Computed values

Within MEAM (force field), MnFeCo3Ni3 [P4mm] is found to have a unit-cell volume of 89.82 Å³ and a number of formula units Z of 1.
TiTa$_{2}$C$_{2}$ [Immm] was studied in rMS-RPBEl, where its unit-cell volume equals 127.5 Å³, its number of atoms in the cell equals 10 and its volume per atom equals 12.75 Å³.
NbRu5C4 [P4/mmm] was studied in PBEsol, where its unit-cell volume equals 106.4 Å³ and its number of atoms in the cell equals 10.
Within HISS, rock-salt YN [Fm-3m] is found to have a unit-cell volume (Z = 4) of 115.8 Å³.
Within MACE-MPA-0 (machine-learned potential), Mo$_{2}$Ru$_{4}$RhAl [R-3m] is found to have a unit-cell volume (hexagonal axes, 24 atoms) of 349.0 Å³ and a volume per atom of 14.54 Å³.
Hf$_{4}$PbC$_{3}$ [P6$_{3}$/mmc] was studied in r2SCAN, where its unit-cell volume (16 atoms) equals 242.6 Å³.
CaLiAs [P-62m] was studied in PET-OMAD-S (machine-learned potential), where its unit-cell volume (Z = 3) equals 182.7 Å³.
Within PBEsol, AuAgSn$_{2}$ [P2$_{1}$/m] is found to have a unit-cell volume of 171.5 Å³ and a number of atoms in the cell of 8.
ZnCrF$_{5}$ [P2$_{1}$/c] was studied in r2SCAN+U, where its unit-cell volume (Z = 4) equals 338.5 Å³ and its volume per atom equals 12.09 Å³.
Within HSE06, Ba2AsCl [P4/mmm] is found to have a unit-cell volume (Z = 1) of 143.8 Å³.
Within r2SCAN, alpha-MoB2 [P6/mmm] is found to have a unit-cell volume (Z = 1) of 26.27 Å³ and a volume per atom of 8.758 Å³.
C$_{30}$H$_{26}$MnN$_{4}$O$_{4}$S$_{2}$ [P-1] was studied in r2SCAN+rVV10, where its unit-cell volume equals 674.7 Å³, its number of atoms in the cell equals 67 and its volume per atom equals 10.07 Å³.